Formula & Space group & System & Functional & Result \\
\hline
HfPdNi2Ge2 & P4mm & +1% biaxial strain in the (001) plane & DFT (PBEsol) & DOS near E$_F$ (about ±0.2 eV) 1.002 states/eV per atom; direction-averaged Drude plasma frequency 3.515 eV; basal-plane Drude plasma energy ħω_p 3.831 eV; directionally averaged resistivity–mean free path product 11.22 10⁻¹⁶ Ω m²; in-plane ρλ product 9.730 10⁻¹⁶ Ω m²; ρ$_0$ × λ (∥ c) 16.18 10⁻¹⁶ Ω m² \\
scandium monotelluride (ScTe) & P6$_3$/mmc & (10-10) surface plane & r2SCAN+rVV10 & E$_{vac}$ − E$_F$ 3.53 eV \\
Pd3InO6 & Cmmm & - & r2SCAN meta-GGA & electric field gradient (EFG) V$_{zz}$ at indium nuclei 7.12 ×10²¹ V/m²; η of the EFG at In 0.60; size of the In NMR quadrupolar coupling C$_Q$ 133 MHz; maximum indium nuclear quadrupole resonance (NQR) frequency 21.5 MHz \\
cubic CdS (111)A on Mg$_2$Sn (111) & - & - & r2SCAN+rVV10 with HSE06 band edges & valence-band edge of the film above that of the substrate -2.17 eV; conduction-band edge of the film above that of the substrate -0.103 eV \\
C2AS (Ca$_2$Al$_2$SiO$_7$) & P2$_1$ & - & r2SCAN meta-GGA & electron polaron coupling constant α 2.65; electron polaron binding energy 167 meV; electron-polaron mass m$_{pol}$ 0.81 m_0; α$_h$ 8.16; average LO phonon energy 61 meV \\
Au$_4$Pd$_4$Pt & I4/mmm & - & PET-OMAD-S (machine-learned potential) & volume 15.6 A^3/atom \\
half-Heusler BiIrHf & - & p-type transport & HSE06 + SOC & maximum power factor per unit relaxation time (PF/τ) for Seebeck magnitudes ≥ 100 μV/K at 600 K 17 ×10¹⁰ W/(m K² s) \\
TaTi$_5$ & P-62m & - & r2SCAN meta-GGA & formation enthalpy 0.07 eV atom⁻¹ \\